Calculated properties

Pt2VS6 (P-3m1), external pressure of 2 GPa by PBEsol+DMFT → Sommerfeld coefficient γ 37.377 mJ/(mol K²)
CuCo4Zr (F-43m) by PBEsol+DMFT → Sommerfeld coefficient γ 73.02 mJ/(mol K²)
Sn2CuAu2Co (Immm), +1.5% [100] uniaxial strain by PBEsol+DMFT (remark: not the ground state) → Sommerfeld coefficient γ 18.450 mJ/(mol K²)
Ru4LaCaGe4 (P4/mmm), in the CaLaCo4Ge4 lattice by PBEsol+DMFT → Sommerfeld coefficient γ 17.10 mJ/(mol K²)
Co2Ga2Ge (P-3m1), +1% biaxial strain in the (0001) plane by PBEsol+DMFT → Sommerfeld coefficient γ 10.275 mJ/(mol K²)
Co2CaGeP (I4mm) by PBEsol+DMFT → Sommerfeld coefficient γ 12.050 mJ/(mol K²)
PtTiGe (P4/nmm) by PBEsol+DMFT → Sommerfeld coefficient γ 1.677 mJ/(mol K²)
Ba2MoO4 (I4/mmm), (001) surface, 13.5 Å film by PBEsol+DMFT → Sommerfeld coefficient γ 17.080 mJ/(mol K²)
AlMo4Ti5 (P4/mmm) by PBEsol+DMFT → Sommerfeld coefficient γ 37.94 mJ/(mol K²)
Ni9CaSr2 (R3m) by PBEsol+DMFT → Sommerfeld coefficient γ 86.21 mJ/(mol K²)
MoW4C4 (I4/m) by PBEsol+DMFT → Sommerfeld coefficient γ 12.672 mJ/(mol K²)
WNb3 (Immm) by PBEsol+DMFT → Sommerfeld coefficient γ 11.280 mJ/(mol K²)
lacunar spinel V4GeSe8, (001) face, slab thickness = 5.0 Å by PBEsol+DMFT → Sommerfeld coefficient γ 151.2 mJ/(mol K²)
Ti3Co3NiPtAl2 (Cm), -2.4% uniaxial strain along [010] by PBEsol+DMFT → Sommerfeld coefficient γ 38.49 mJ/(mol K²)
VAuS2 (R-3m), external pressure of 5 GPa by PBEsol+DMFT → Sommerfeld coefficient γ 6.240 mJ/(mol K²)
Ti3S2Se4 (P3m1) by PBEsol+DMFT → Sommerfeld coefficient γ 4.473 mJ/(mol K²)
calcium nickel nitride (CaNiN) (P4/mmm), -1.6% [001] uniaxial strain by PBEsol+DMFT → Sommerfeld coefficient γ 4.458 mJ/(mol K²)
Cd2LaRh (Cmcm), on the lattice of Mg2LaRh by PBEsol+DMFT → Sommerfeld coefficient γ 5.536 mJ/(mol K²)
TiTaSi (P-62m) by PBEsol+DMFT → Sommerfeld coefficient γ 4.386 mJ/(mol K²)
TmCo2Ge2 (I4/mmm), (100) surface, 3.9 Å film by PBEsol+DMFT → Sommerfeld coefficient γ 13.920 mJ/(mol K²)
Rh2TaHf3 (P4/mmm) by PBEsol+DMFT → Sommerfeld coefficient γ 8.460 mJ/(mol K²)
LaNi2BiAs (P4/nmm) by PBEsol+DMFT → Sommerfeld coefficient γ 4.820 mJ/(mol K²)
InPt4, (100) film, ~9 Å thick ({310} of the parent cubic lattice), outermost Pt replaced by Ni by PBEsol+DMFT → Sommerfeld coefficient γ 19.560 mJ/(mol K²)
PdIrGe4 (P4/mmm) by PBEsol+DMFT → Sommerfeld coefficient γ 4.434 mJ/(mol K²)
W3V (Immm) by PBEsol+DMFT → Sommerfeld coefficient γ 4.264 mJ/(mol K²)
MoHf2Ge2 (P4/mbm) by PBEsol+DMFT → Sommerfeld coefficient γ 3.290 mJ/(mol K²)
titanium monosulphide (TiS) (P-6m2) by PBEsol+DMFT → Sommerfeld coefficient γ 0.840 mJ/(mol K²)
Mn3Cu (Pmmn), -2.25% uniaxial strain along [001], other dimensions held by PBEsol+DMFT → Sommerfeld coefficient γ 19.924 mJ/(mol K²)
Mn3B2 (P4/mbm) by PBEsol+DMFT → Sommerfeld coefficient γ 45.365 mJ/(mol K²)
AlNiCoRu, (100) film, around 7 angstroms thick, outermost aluminum swapped out for iridium by PBEsol+DMFT → Sommerfeld coefficient γ 41.60 mJ/(mol K²)
ordered TiIn0.5Ga0.5 (P4/mmm) by PBEsol+DMFT → Sommerfeld coefficient γ 4.810 mJ/(mol K²)
Sn2VTa (I4mm), external pressure of 3 GPa by PBEsol+DMFT → Sommerfeld coefficient γ 9.880 mJ/(mol K²)